{"formula": "orthorhombic hafnium gallium nitride (Hf3GaN2)", "sg": "Immm, no. 71", "xc": "r²SCAN", "unit-cell volume (12 atoms) [Å³]": 171.6}
{"formula": "MoSe3", "sg": "P2", "xc": "r²SCAN+rVV10", "unit-cell volume (Z = 18) [Å³]": 1731}
{"formula": "tetragonal niobium palladium phosphide (Nb5Pd4P4)", "sg": "I4/m, no. 87", "xc": "GGA-PBE", "unit-cell volume (Z = 2) [Å³]": 395.5, "volume per atom [Å³]": 15.21}
{"formula": "monoclinic Hf2 S4 Se1 Te3 Zr2", "sg": "Pm, no. 6", "xc": "optPBE-vdW", "unit-cell volume [Å³]": 326.7, "number of formula units Z": 1}
{"formula": "tetragonal intermetallic CsPt2Bi2", "sg": "I4/mmm, no. 139", "xc": "r²SCAN+rVV10", "unit-cell volume [Å³]": 303.2, "number of formula units Z": 2}
{"formula": "orthorhombic intermetallic V3Pd", "sg": "Cmmm, no. 65", "xc": "r²SCAN", "unit-cell volume [Å³]": 109.0, "number of atoms in the cell": 8, "volume per atom [Å³]": 13.62}
{"formula": "Cd4MnSe5", "sg": "I-4", "xc": "r²SCAN+rVV10", "unit-cell volume (20 atoms) [Å³]": 552.8}
{"formula": "monoclinic strontium yttrium aluminum oxide (Sr6Y2Al4O15)", "sg": "C2, no. 5", "xc": "HSE", "unit-cell volume [Å³]": 775.4, "number of formula units Z": 2}
{"formula": "wurtzite indium bismuthide", "xc": "GGA-PBEsol", "unit-cell volume (Z = 2) [Å³]": 151.7, "volume per atom [Å³]": 37.92}
{"formula": "hexagonal intermetallic GdNi3Be2", "sg": "P6/mmm, no. 191", "xc": "r²SCAN", "unit-cell volume (6 atoms) [Å³]": 73.74}
{"formula": "orthorhombic holmium iron germanide (Ho3Fe4Ge4)", "sg": "Immm, no. 71", "xc": "r²SCAN", "unit-cell volume [Å³]": 383.2, "number of atoms in the cell": 22}
{"formula": "NaMn2CrO6", "sg": "P63/mcm", "xc": "r²SCAN+rVV10", "unit-cell volume (20 atoms) [Å³]": 238.2}